DFT results

## La3Co4Sn4 (C2/m)
r2SCAN results
cell volume V (22 atoms): 523.4 Å³